Calculated properties

* Sr7Sn2Bi2 (R-3m), temperature: 900, bands: hse06, doping: 19: Boltzmann transport with scattering in proportion to the density of states (r²SCAN's bands fitted to HSE06's, with spin-orbit coupling) Seebeck coefficient with 10¹⁹ electrons per cm³ at 900 K, with scattering in proportion to the density of states -476 μV/K, Seebeck coefficient with 10¹⁹ holes per cm³ at 900 K, with scattering in proportion to the density of states 368 μV/K